Computed values

Calculations on PuF5 (I4/m) with r²SCAN+rVV10 shifted to the HSE06 gap yield a refractive index in the long-wavelength limit of 1.66, an optical permittivity ε_opt of 2.75, an index of refraction at 589 nm of 1.68, a long-wavelength refractive-index anisotropy of 0.163, a birefringence value (Δn) at λ = 589 nm of 0.174 and a V-number of 42. With PET-OMat-S (machine-learned potential), we obtain for C49 ZrSi₂ (remark: without LO-TO splitting) a highest optical phonon frequency at Γ of 422 1/cm. Calculations on monoclinic La₂MoN₄ (P2₁/c, monoclinic) with r²SCAN yield an average Bader volume per La atom of 19.4 Å3, an average Bader volume per Mo atom of 11.5 Å3 and an average Bader volume per N atom of 15.6 Å3. With r²SCAN, we obtain for trigonal SrTiV₂O₈ (P3̄m1, trigonal) an electron band mass of 1.40 m_0. Calculations on orthorhombic Cs₂RbGaSb₂ (Ibam, orthorhombic) with r²SCAN+rVV10 yield a formation energy from the elements of -0.56 eV per atom. With r²SCAN, we obtain for tetragonal BaCdAsF (P4/nmm, tetragonal) (at 300 K) an a-axis κ_ph within one 100 nm crystallite of 2.5 W m-1 K-1, an intragranular κ_lat along the b axis (grain size 100 nm) of 2.5 W m-1 K-1 and a lattice thermal conductivity along the c axis within a single 100 nm grain of 1.3 W m-1 K-1. With r²SCAN+SOC, we obtain for the point defect V_Sr (q = 0) (9-fold site) in tetragonal Sr₈PtBi₅ (I4̄, tetragonal) (28-atom cell) a density of electronic states g(E) within roughly 0.4 eV on either side of the Fermi level of 0.283 states/eV per atom. Calculations on tetragonal Fe₃Pt₄Ag (P4/mmm, tetragonal) with r²SCAN+DMFT at 600 K with a fixed double counting, paramagnetic yield a PM-state E_gap (DMFT) of 0.0 eV, an instantaneous on-site magnetic moment m_inst (DMFT) of 2.816 Bohr magnetons and a DMFT persistent local moment of 2.58 Bohr magnetons. Calculations on monoclinic Tl₂CeNpSe₄ (P2/m, monoclinic) with r²SCAN+rVV10 yield a V/N of 30.5 Å³ per atom. Calculations on hexagonal ZnMoN₂ (P6₃/mmc, hexagonal) (+1% biaxial strain in the (0001) plane) with GGA-PBEsol yield a V/N of 9.8 Å³ per atom. With r²SCAN, we obtain for tetragonal ordered In₀.₇₅Ga₀.₂₅As (I4/mmm, tetragonal) a V/N of 22.1 Å³ per atom. With r²SCAN, we obtain for orthorhombic SrZn₂GaGe (Imm2, orthorhombic) an average Bader volume per Sr atom of 18.8 Å3, an average Bader volume per Zn atom of 18.3 Å3, an average Bader volume per Ga atom of 19.8 Å3 and an average Bader volume per Ge atom of 25.4 Å3.